Simulation summary

Rb2CePaTe4 (space group P2/m) by r2SCAN+rVV10 -> magnetization M 0.38 μB per atom
Mg2TaN3 (space group C2/c), (20-1) facet, Mg2TaN3 termination above Mg2TaN3, from the bulk band edges by r²SCAN -> surface ionization energy 4.78 eV
Sr2RhIr3Ga4 (space group P-4m2) by r²SCAN (remark: metallic, and in good metals electrons carry most of the heat) -> K/G 3.00, longitudinal acoustic velocity 4.18 km s⁻¹, vt 2.01 km s⁻¹, mean sound speed 2.26 km s⁻¹, θ_Debye 252 K, amorphous limit of the lattice thermal conductivity 0.64 W m⁻¹ K⁻¹
Cr3MoO6 (space group R3), temperature: 300 by r²SCAN -> proportion of heat-carrying phonon scattering due to four-phonon interactions in an r2SCAN BTE calculation at 300 K 1.9 %, phonon mean free path at 50% cumulative lattice thermal conductivity at 300 K (BTE, r2SCAN) 93.2 nm, r2SCAN gain in phonon thermal conductivity at 300 K with all elements monoisotopic 3.2 %
Ti3Sn (space group Pm-3m) by vdW-DF2 -> volume 19.0 Å³/atom
Al2MoO6 (space group P4_2/mnm), F_{O}, Wyckoff 4f, x = 0.3, y = 0.3, z = 0 by r2SCAN with HSE06 band edges (remark: further charges may be stable; Its formation energy is below zero at every Fermi level, so either the crystal takes up this defect in bulk, or a competing phase that would limit it isn't listed) -> PL band width W(300 K) for hole capture by the 0 state 0.63 eV
Cu2TeS3 (space group Cc) by r²SCAN -> frequency of the highest polar LO mode 339 1/cm
melt-quenched amorphous O66.67Zr33.33, Cd_{Zr}, site average by HSE06 (remark: this method missed its lab check; a learned potential made the glass) -> vertical defect level above Ev, charge state -1 to -2 2.91 eV, vertical trap depth below the conduction band edge for q = -1 → -2 2.30 eV, vertical defect level above Ev, charge state -2 to -1 0.22 eV, vertical trap depth below the conduction band edge for q = -2 → -1 4.98 eV